Crystal & Symmetry & Theory & Result \\
\hline
CoVGe & F-43m, #216 & WC & unit-cell volume 163.7 Å³; number of atoms in the cell 12 \\
MoTiN2 & Pmm2, #25 & PET-MAD-S 1.6 (machine-learned potential) & cell volume 39.29 Å³; number of formula units Z 1; volume per atom 9.822 Å³ \\
ZnNiRhHf & I-4m2, #119 & MACE-MPA-0 (machine-learned potential) & cell volume V 118.4 Å³; number of formula units Z 2 \\
Zn2GaPN4 & I-42m & HSE06 & volume of the conventional unit cell 169.3 Å³; number of atoms in the cell 16; volume per atom 10.58 Å³ \\
GaIrSr & P4/nmm, #129 & r2SCAN & cell volume (Z = 2) 143.0 Å³; volume per atom 23.84 Å³ \\
La3Si3Sb & Cmcm, #63 & r2SCAN & unit cell volume 763.3 Å³; number of atoms in the cell 28; volume per atom 27.26 Å³ \\
MoK3O5 & P4/nmm, #129 & HSE06 & unit-cell volume (Z = 2) 373.0 Å³ \\
Hf3V8Mo & R3m & r2SCAN & unit cell volume (hexagonal axes, Z = 3) 564.8 Å³ \\